First-principles data

[DFT-r2SCAN] PoF4 (space group I41/amd): number of 6p electrons per polonium atom in filled states = 1.2, VBM-referenced center of mass of the occupied Po 6p partial DOS = -4.69 eV, number of 2p electrons per fluorine atom in filled states = 5.6, VBM-referenced center of mass of the occupied F 2p partial DOS = -2.53 eV
[r2SCAN+rVV10] C4H3CuI2N2 (space group P21/c): number of 3d electrons per copper atom in filled states = 9.7, VBM-referenced center of mass of the occupied Cu 3d partial DOS = -1.24 eV, number of 2p electrons per carbon atom in filled states = 2.3, VBM-referenced center of mass of the occupied C 2p partial DOS = -6.42 eV, number of 2p electrons per nitrogen atom in filled states = 3.2, VBM-referenced center of mass of the occupied N 2p partial DOS = -6.17 eV
[DFT-r2SCAN] HfPd6Cu5 (space group Cmmm): number of 5d electrons per hafnium atom in filled states = 2.8, Hf 5d-band center vs. E_F (occupied states) = -3.55 eV, number of 4d electrons per palladium atom in filled states = 9.4, Pd 4d-band center vs. E_F (occupied states) = -3.13 eV, number of 3d electrons per copper atom in filled states = 9.8, Cu 3d-band center vs. E_F (occupied states) = -2.37 eV
[DFT-r2SCAN] Zr6CoBi2 (space group P-62m): number of 4d electrons per zirconium atom in filled states = 3.1, Zr 4d-band center vs. E_F (occupied states) = -1.61 eV, number of 3d electrons per cobalt atom in filled states = 7.8, Co 3d-band center vs. E_F (occupied states) = -1.89 eV, number of 6s electrons per bismuth atom in filled states = 1.6, Bi 6s-band center vs. E_F (occupied states) = -11.75 eV
[DFT-r2SCAN] Mg2Sb (space group C2/m): number of 5s electrons per antimony atom in filled states = 1.8, Sb 5s-band center vs. E_F (occupied states) = -10.29 eV, number of 5p electrons per antimony atom in filled states = 4.7, Sb 5p-band center vs. E_F (occupied states) = -3.64 eV
[r2SCAN+rVV10] TlSeS (space group C2): number of 6s electrons per thallium atom in filled states = 1.8, VBM-referenced center of mass of the occupied Tl 6s partial DOS = -4.87 eV, number of 6p electrons per thallium atom in filled states = 1.0, number of 4p electrons per selenium atom in filled states = 4.2, VBM-referenced center of mass of the occupied Se 4p partial DOS = -2.44 eV, number of 3p electrons per sulfur atom in filled states = 4.2
[DFT-r2SCAN] SrAg2Sn2 (space group I4/mmm): number of 4d electrons per silver atom in filled states = 9.8, Ag 4d-band center vs. E_F (occupied states) = -5.05 eV, number of 5s electrons per tin atom in filled states = 1.6, Sn 5s-band center vs. E_F (occupied states) = -7.09 eV, number of 5p electrons per tin atom in filled states = 3.0, Sn 5p-band center vs. E_F (occupied states) = -2.78 eV
[DFT-r2SCAN] SrLa5Sn3 (space group P63/mcm): number of 5d electrons per lanthanum atom in filled states = 2.3, La 5d-band center vs. E_F (occupied states) = -1.55 eV, number of 4f electrons per lanthanum atom in filled states = 0.1, La 4f-band center vs. E_F (occupied states) = -1.13 eV, number of 5s electrons per tin atom in filled states = 1.4, Sn 5s-band center vs. E_F (occupied states) = -7.16 eV